PBEsol run on SrPbTeO6 (P312, trigonal) finished: unit cell volume = 137.3 Å³, number of formula units Z = 1
r2SCAN run on Ga3NAs2 (I-4m2) finished: unit cell volume (12 atoms) = 221.0 Å³